First-principles data

Experiment gives Ta2O5 (phase not stated) a heat capacity of 135 J/(mol K) (300 K, crystalline material).
Task: estimate the r²SCAN, quasi-harmonic to first order, at constant pressure, with the electrons' part, if any result for B-Ta2O5.
Answer: CP (r²SCAN, T = 300 K) 130.2 J/(mol K)

Q: What does r²SCAN give for orthorhombic BiFeSe in Pbca?
A: The phonon entropy at 50 K is 19.5 J/(mol K), the phonon entropy at 100 K is 51.3 J/(mol K), the phonon entropy at 200 K is 95.7 J/(mol K), the phonon entropy at 298 K is 123.9 J/(mol K), the phonon entropy at 600 K is 175.5 J/(mol K) and the phonon entropy at 1000 K is 213.3 J/(mol K).

Q: What does r²SCAN+rVV10 give for trigonal Ba2CaSe3 in P-3m1?
A: The phonon entropy at 50 K is 35.4 J/(mol K), the phonon entropy at 100 K is 102.0 J/(mol K), the phonon entropy at 200 K is 193.2 J/(mol K), the phonon entropy at 298 K is 250.8 J/(mol K), the phonon entropy at 600 K is 354.0 J/(mol K) and the phonon entropy at 1000 K is 429.6 J/(mol K).

Task: estimate the r²SCAN result for tetragonal Ba2ZnSe2F2 in P-4m2.
Answer: phonon entropy at 50 K 32.2 J/(mol K), phonon entropy at 100 K 95.2 J/(mol K), phonon entropy at 200 K 192.5 J/(mol K), phonon entropy at 298 K 256.9 J/(mol K), phonon entropy at 600 K 375.9 J/(mol K) and phonon entropy at 1000 K 464.1 J/(mol K)

Task: estimate the r²SCAN result for tetragonal Sc4PdPt3 in P4/mmm.
Answer: E_hull 7 meV atom⁻¹, cohesive energy (E_coh) 5.88 eV/atom, electronic DOS g(EF) 0.56 per eV per atom, bare linear specific-heat coefficient γb 10.56 mJ/(mol K²), crystallographic density Dx 10.2 g cm⁻³ and formation energy with SOC -1.201 eV/atom

Q: What does r²SCAN give for MnNi4Ge in C2/m?
A: The E_hull is 62 meV atom⁻¹, the cohesive energy (E_coh) is 4.49 eV/atom, the electronic DOS g(EF) is 0.47 per eV per atom, the bare linear specific-heat coefficient γb is 6.72 mJ/(mol K²) and the crystallographic density Dx is 8.83 g cm⁻³.

Q: What does PBEsol+DMFT give for orthorhombic CrOs3Al2 in Cmmm?
A: The Sommerfeld parameter γ is 16.266 mJ/(mol K²).

Q: What does r²SCAN give for orthorhombic Sc2PdPtGa4 in Amm2?
A: The E_hull is 1 meV atom⁻¹, the cohesive energy (E_coh) is 4.52 eV/atom, the electronic DOS g(EF) is 0.37 per eV per atom, the bare linear specific-heat coefficient γb is 7.04 mJ/(mol K²), the crystallographic density Dx is 8.28 g cm⁻³ and the formation energy with SOC is -0.868 eV/atom.

Q: What does r²SCAN give for La2MgAg in P4/mmm?
A: The E_hull is 55 meV atom⁻¹, the cohesive energy (E_coh) is 3.26 eV/atom, the electronic DOS g(EF) is 1.01 per eV per atom, the bare linear specific-heat coefficient γb is 9.48 mJ/(mol K²) and the crystallographic density Dx is 5.76 g cm⁻³.

Task: estimate the r²SCAN+rVV10 result for a-Se-Ge-Te-P (20 at.% Ge, 18 at.% Te and 10 at.% P, balance Se) (remark: a learned potential made the glass).
Answer: phonon contribution to the entropy at 300 K 4.92 k_B per atom and zero-point vibrational energy (ZPVE) 28.2 meV atom⁻¹

Task: estimate the r²SCAN+rVV10 result for orthorhombic Ba2Au5Bi3 in Ibam.
Answer: E_hull 47 meV atom⁻¹, cohesive energy (E_coh) 3.63 eV/atom, electronic DOS g(EF) 0.31 per eV per atom, bare linear specific-heat coefficient γb 7.3 mJ/(mol K²), crystallographic density Dx 11.5 g cm⁻³ and formation energy with SOC -0.488 eV/atom

Task: estimate the r²SCAN result for orthorhombic MgCu2SiS2Se2 in Fmm2.
Answer: lowest ω_opt(Γ) (< 0 if imaginary) 69.52 1/cm, average linear CTE at 300 K 8.319 ×10⁻⁶ K⁻¹, average Grüneisen parameter at 300 K 0.991, molar heat capacity at constant pressure and 300 K 180.40 J/(mol K) and absolute entropy at 298.15 K 245.20 J/(mol K)